Simulation summary

orthorhombic LiCeZr2N4 (space group Cmcm, orthorhombic) / hybrid DFT (HSE06) / sizes of the largest moments within atomic spheres (Ce): 0.89 μB
rhombohedral SrBiO3 (space group R3, rhombohedral), holes in the valence band / r2SCAN + SOC (remark: The holes are so heavy that they may hop rather than move in bands, which the calculation assumes) / Seebeck coefficient at 900 K (doping 1e+18 per cm³): 856 μV/K / Seebeck coefficient at 900 K (doping 1e+19 per cm³): 658 μV/K / Seebeck coefficient at 900 K (doping 1e+20 per cm³): 459 μV/K / Seebeck coefficient at 900 K (doping 1e+21 per cm³): 256 μV/K
tetragonal SrPtBi (space group I4_1md, tetragonal) / r2SCAN+rVV10 / width of hyperbolic range: 0.00 eV / mean interband ε2 from 800 to 2500 nm: 19
BaMgCu5P2 (space group P4/mmm) / MACE-MPA-0 (machine-learned potential) / bulk modulus: 68 GPa
RbLiTeO4 (space group I-4) / PET-OMat-S+D3(BJ) (machine-learned potential) (remark: without LO-TO splitting) / top optical phonon: 768 cm-1
tetragonal Mg2ZnO3 (space group P4/nmm, tetragonal) / DFT (PBEsol) / lowest optical phonon at the zone centre (negative if imaginary): 112.2 cm⁻¹ / mean lattice thermal conductivity at 300 K: 13.75 W/(m K) / lattice thermal conductivity across the c axis at 300 K: 15.96 W/(m K) / lattice thermal conductivity along the c axis at 300 K: 9.327 W/(m K) / mean lattice thermal conductivity at 300 K with a single isotope of each element: 14.11 W/(m K)
orthorhombic TaVO5 (space group Pnma, orthorhombic), electron transport / HSE06 + SOC / Seebeck coefficient at 300 K (doping 1e+18 per cm³): -452 μV/K / Seebeck coefficient at 300 K (doping 1e+19 per cm³): -259 μV/K / Seebeck coefficient at 300 K (doping 1e+20 per cm³): -107 μV/K / Seebeck coefficient at 300 K (doping 1e+21 per cm³): -25 μV/K
monoclinic Tb3Ni19B10 (space group C2/m, monoclinic) / DFT (r2SCAN) / mean Bader basin volume (Tb): 14.4 Å³ / mean Bader basin volume (Ni): 10.7 Å³ / mean Bader basin volume (B): 7.8 Å³
monoclinic Mg3Se2S (space group Cc, monoclinic), point defect Li(Mg), 4a (0.02, 0.42, 0.01) / r2SCAN+rVV10 with HSE06 band edges (remark: further charges may be stable) / emission width at 300 K (electron capture at charge 0): 0.47 eV
monoclinic Li2CaHfSe4 (space group P2/m, monoclinic) / DFT (r2SCAN) / energy above hull: 49 meV/atom / cohesive energy: 4.39 eV/atom / density: 5.17 g/cm³ / formation energy with spin-orbit coupling: -1.677 eV/atom
BaCaAg2As2 (space group P-3m1) / BEEF-vdW / lowest optical phonon at the zone centre (negative if imaginary): 37.84 cm⁻¹
cubic CaY2O4 (space group Fd-3m, cubic) / DFT (r2SCAN) / highest phonon frequency: 588 cm-1 / highest longitudinal phonon frequency at gamma: 588 cm-1 / mean phonon frequency: 308 cm-1 / Debye temperature of the mean phonon frequency: 591 K / widest phonon gap: 57 cm-1 / zero point energy: 57.3 meV/atom
tetragonal Pt5AlGe (space group P4/mmm, tetragonal) / DFT (r2SCAN) / calculated band gap with spin-orbit coupling: 0.00 eV
Ba2Mn2O5 (space group Pbam) / r2SCAN+U / electrons per atom (filled shells, Ba 5p): 5.9 / band centre from the valence band top (filled shells, Ba 5p): -10.60 eV / electrons per atom (filled shells, Mn 3d): 5.0 / band centre from the valence band top (filled shells, Mn 3d): -3.35 eV / electrons per atom (filled shells, O 2p): 5.2 / band centre from the valence band top (filled shells, O 2p): -2.21 eV
monoclinic C14H24Si2 (space group C2/m, monoclinic), P = 1 GPa / HSE06+D3 / calculated band gap: 5.61 eV
Y2CuGa (space group P4/mmm) / DFT (r2SCAN) / interband ε2 (3 eV): 13 / interband ε2 (5 eV): 7.5
ReSi2O3(PO4)3 (space group P-1) / DFT (r2SCAN) / bulk modulus: 39 GPa
tetragonal lutetium arsenate (space group I4_1/amd, tetragonal) / DFT (r2SCAN) / highest phonon frequency: 952 cm-1 / highest longitudinal phonon frequency at gamma: 941 cm-1 / mean phonon frequency: 392 cm-1 / Debye temperature of the mean phonon frequency: 752 K / widest phonon gap: 256 cm-1 / zero point energy: 72.9 meV/atom
C8H8N2OS (space group P-1) / r2SCAN+rVV10 / quadrupole coupling size (S): 36.5 MHz / highest NQR line (S): 18.7 MHz
amorphous silicon zirconium oxynitride (Zr/(Si+Zr) = 0.25, N/(N+O) = 0.56) / r2SCAN+rVV10 (remark: a learned potential made the glass; this method failed its lab check; its conductivities tend to be low) / Allen-Feldman thermal conductivity (600 K): 1.15 W/(m K)
BaGaGeH (space group P3m1) / DFT (r2SCAN) / isochoric specific heat at 298 K: 0.275 J/(g K)
tetragonal Ba2Cu4GeSb3 (space group P-4m2, tetragonal), neutral point defect Sb(Cu) (site 1 of 3), 30-atom supercell, referenced to the pure elements / PET-OMat-S (machine-learned potential) / defect formation energy: 1.42 eV
orthorhombic Cs2ZnTiS4 (space group Fddd, orthorhombic) / r2SCAN+rVV10 shifted to the HSE06 gap / onset of direct absorption at 1 per μm: 3.76 eV / calculated onset above band gap: 0.26 eV / onset of direct absorption at 10 per μm: 3.95 eV / direct absorption at 589 nm: 0.00 per μm / efficiency of an ideal solar cell 0.5 μm thick by direct absorption: 0.6 %
rhombohedral CaRuPd2Ga4 (space group R-3m, rhombohedral) / DFT (r2SCAN) / states at the Fermi level: 0.31 per eV per atom
tetragonal Ca2Mg2As2O (space group I4/mmm, tetragonal) / DFT (r2SCAN) / calculated band gap: 1.42 eV
monoclinic C20H28Cl2O4 (space group P2_1/c, monoclinic) / HSE06+D3(BJ) / lowest optical phonon at the zone centre (negative if imaginary): 20.24 cm⁻¹
monoclinic ordered Ga0.25Sc0.75N (space group C2/m, monoclinic) / DFT (PBEsol) / calculated band gap: 0.50 eV
monoclinic ordered ZnS0.5Se0.25Te0.25 (space group Pm, monoclinic) / DFT (PBEsol) (remark: without LO-TO splitting) / top optical phonon: 313 cm-1
Y6MoO12 (space group R-3), interstitial Y / DD-RSH-CAM (remark: further charges may be stable) / zero phonon line (hole capture at charge +2): 3.03 eV / relaxation energy (hole capture at charge +2): 1.09 eV / mean phonon energy (hole capture at charge +2): 79 meV / lower bound on the Huang Rhys factor (hole capture at charge +2): 13.8 / classical barrier to nonradiative capture (hole capture at charge +2): 0.87 eV / emission peak if radiative (hole capture at charge +2): 1.94 eV
tetragonal ordered Mg0.5Zn0.5S (space group P-4m2, tetragonal), point defect Zn(S) / r2SCAN with HSE06 band edges (remark: further charges may be stable) / transition level above valence band (+2/+1): 2.07 eV / transition level below conduction band (+2/+1): 1.74 eV / transition level above valence band (+1/0): 2.49 eV / transition level below conduction band (+1/0): 1.31 eV / transition level above valence band (0/-1): 3.24 eV / transition level below conduction band (0/-1): 0.56 eV
tetragonal Ti5RhPd4 (space group P4/mmm, tetragonal) / DFT (r2SCAN) / shear modulus: 60.8 GPa / Young's modulus: 163 GPa / Poisson ratio: 0.34 / density: 8.32 g/cm³ / hydrostatic bulk modulus: 170 GPa / universal anisotropy index: 0.96
tetragonal Rh2HfGe (space group I4/mmm, tetragonal) / DFT (r2SCAN) / shear modulus: 56.7 GPa / Young's modulus: 156 GPa / Poisson ratio: 0.38 / density: 12.4 g/cm³ / hydrostatic bulk modulus: 210 GPa / universal anisotropy index: 3.4